## defect chalcopyrite Al₂CdTe₄, cadmium antisite on the aluminum site (CdAl), on the 2c site with fractional coordinates (0, 0.5, 0.25)
r2SCAN+rVV10 with HSE06 band edges results
remark: further charges may be stable
emission width at 300 K (electron capture at charge 0): 0.28 eV

## trigonal intermetallic Pd₄PtCu₇ in P3̄m1
r2SCAN results
mean interband ε2 from 800 to 2500 nm: 37

## monoclinic zirconium nitride (Zr₅N₂) in C2/c
r2SCAN results
remark: metallic, and in good metals electrons carry most of the heat
electronic thermal conductivity by Wiedemann Franz at 300 K: 7.6 W/(m K)
bulk over shear modulus: 2.07
longitudinal sound speed: 6.17 km/s
transverse sound speed: 3.35 km/s
mean sound speed: 3.73 km/s
Debye temperature: 429 K
minimum lattice thermal conductivity: 1.1 W/(m K)

## tetragonal CuMnSe₄SnZn in I4̄
r2SCAN+rVV10 results
energy above hull: 99 meV/atom
cohesive energy: 3.47 eV/atom
density: 5.23 g/cm³
formation energy with spin-orbit coupling: -0.528 eV/atom